r²SCAN+U run on RbFe(SeO3)(SeO4) (R-3m) finished: D_calc = 3.90 g/cm³
r²SCAN+rVV10 run on amorphous In50Sn27Ga14Al9 oxide (remark: a learned potential made the glass) finished: average Al Born effective charge Z* = 2.83 e, average Ga Born effective charge Z* = 3.02 e, average In Born effective charge Z* = 3.28 e, average O Born effective charge Z* = -2.07 e, average Sn Born effective charge Z* = 3.97 e
r²SCAN run on VW2Mn5B2 (P4/mbm) finished: net magnetization = 0.29 μB per atom
HSE06 with spin–orbit coupling run on La2N2S (C2/c), electrons in the conduction band finished: Seebeck coefficient at 300 K and a carrier concentration of 1e+18 cm⁻³ = -504 μV K⁻¹, Seebeck coefficient at 300 K and a carrier concentration of 1e+19 cm⁻³ = -319 μV K⁻¹, Seebeck coefficient at 300 K and a carrier concentration of 1e+20 cm⁻³ = -186 μV K⁻¹, Seebeck coefficient at 300 K and a carrier concentration of 1e+21 cm⁻³ = -80 μV K⁻¹
r²SCAN with HSE06 band edges run on gallium arsenide, Au interstitial defect (Au_i), in the growth that favours it most finished: defect formation energy at mid-gap = 2.54 eV
r²SCAN run on SrRh2GeAs (I4mm) finished: average interband dielectric loss factor ε″ over the 800–2500 nm band = 22
GGA-PBEsol run on Al5PSb4 (R3m) finished: frequency of the lowest Γ-point optical mode (negative values denote imaginary frequencies) = 37.85 1/cm
r²SCAN+rVV10 with HSE06 band edges run on bilayer with LaOCl on top of PtS2 finished: conduction band lineup (LaOCl measured from PtS2) = 2.12 eV
r²SCAN run on Na4CuAgAs2 (C2/m) finished: G = 19.9 GPa, Young's modulus = 49.9 GPa, Poisson's ratio ν = 0.25, D_calc = 3.96 g/cm³, bulk modulus = 32.9 GPa, universal anisotropy = 1.3
r²SCAN+rVV10 run on Cs2RbTlI4 (P2/m) finished: ΔE_hull = 34 meV per atom, cohesive energy per atom = 2.79 eV/atom, D_calc = 4.37 g/cm³, formation energy E_f calculated with spin–orbit coupling (SOC) = -1.444 eV/atom
r²SCAN run on Ti2SiSb3 (P-4m2) finished: elastic constant C11 = 190 GPa, elastic constant C12 = 70.4 GPa, elastic constant C13 = 46.5 GPa, elastic constant C33 = 215 GPa, elastic constant C44 = 60.5 GPa, elastic constant C66 = 99.4 GPa
r²SCAN run on CuAuSn (I4/mmm) finished: Drude plasma frequency in the a direction = 8.0 eV, ħω_p,c = 5.8 eV
MACE-MPA-0 (machine-learned potential) run on Co3Al2 (R-3m) finished: stiffness matrix element C44 = 28.39 GPa, Poisson's ratio (Voigt–Reuss–Hill average) = 0.359, polycrystalline P-wave velocity = 5.528 km/s, transverse elastic wave velocity in the polycrystal = 2.591 km/s, Debye temperature derived from elastic moduli = 372.1 K
r²SCAN+rVV10 run on orthorhombic NiSb2(101) on top of tetragonal FeGa3(001) (remark: this method failed a lab check: work of separation) finished: interfacial work of separation = 2.08 J/m2
r²SCAN with HSE06 band edges run on CoSb/a-HfSiO4 gate stack (remark: a learned potential made the glass; doubtful) finished: p-type barrier height = 4.11 eV
HSE06 with spin–orbit coupling run on yttrium carbodiimide (C2/m), electrons in the conduction band finished: maximum PF/τ at 300 K = 14 ×10¹⁰ W/(m K² s), maximum PF/τ at 600 K = 26 ×10¹⁰ W/(m K² s), maximum PF/τ at 900 K = 37 ×10¹⁰ W/(m K² s)
r²SCAN+U+rVV10 run on RbFe2Cl6 (C2) finished: density of states effective mass for electrons = 9.9 m_0, N_c at 300 K = 7.8e+20 per cm³, ΔE to next CB (same spin) = 0.00 eV, m_h* = 18 m_0, hole DOS mass m_dh = 11 m_0, 300 K effective density of valence-band states N_V = 9.3e+20 per cm³
PET-OMat-S (machine-learned potential) run on PdPtSn (P31m), neutral vacant Sn site (VSn) (next to 3 Pd and 6 Pt), 27-atom cell, from the pure elements finished: ΔE_f = 2.20 eV
r²SCAN run on CaPtGe3 (I4mm) finished: EFG V_zz (Ca) = 0.76 ×10²¹ V/m², asymmetry parameter η of the Ca EFG tensor = 0.00, absolute value of the nuclear quadrupole coupling constant of calcium = 0.753 MHz, highest Ca NQR frequency = 0.161 MHz
HSE run on Cd2TaAlB8 (P6/mmm) (remark: without LO-TO splitting) finished: highest-frequency Γ mode without LO–TO splitting = 944 1/cm
GGA-PBEsol run on ScTi4Cu (P4/mmm) finished: frequency of the lowest Γ-point optical mode (negative values denote imaginary frequencies) = 90.54 1/cm, ρ_ab (phonon-limited, 300 K) = 65.52 μΩ cm, phonon contribution to the c-axis resistivity at 300 K = 93.86 μΩ cm, electron-phonon coupling strength λ = 0.717, electron mean free path λ (300 K) = 2.656 nm
r²SCAN+rVV10 run on C5H12CuN2O4 (P-1) finished: carbon 2p occupation number per atom = 3.0, normalized first moment of the occupied C 2p projected density of states about the VBM = -5.46 eV, oxygen 2p occupation number per atom = 4.6, normalized first moment of the occupied O 2p projected density of states about the VBM = -4.19 eV
r²SCAN with HSE06 band edges run on La3AgSiSe7 (P63), substitutional Mg on the La site (MgLa), in the growth that favours it most (remark: further charges may be stable) finished: ΔE_f(q = +2) with the Fermi energy at the VBM = 1.98 eV, ΔE_f(q = +1) with the Fermi energy at the VBM = 1.70 eV, ΔE_f(q = -1) with the Fermi energy at the VBM = 2.02 eV
the study of doping limits (r²SCAN, against HSE06's band edges) run on Cu2BeGeS4 (I-42m) finished: n-type dopability limit below the conduction-band minimum (CBM) = 0.838 eV, p-type pinning level E_pin − E_VBM = 0.06 eV